| compound | symmetry | case | method | result |
|---|---|---|---|---|
| ZnSnSbAs | I-42d, tetragonal | random-alloy phase | HSE06 | calculated band gap with spin-orbit coupling 0.28 eV; calculated gap bowing 0.93 eV |
| PbHgCd4O4(BO3)2 | Pnma | - | HSE06 | calculated band gap with spin-orbit coupling 1.78 eV |
| rhombohedral Ca4Sn2Zn | R-3m, rhombohedral | - | HSE06 | calculated band gap with spin-orbit coupling 0.00 eV |
| tetragonal Bi2SnZn | I-42d, tetragonal | - | r²SCAN+rVV10 | calculated band gap with spin-orbit coupling 0.00 eV |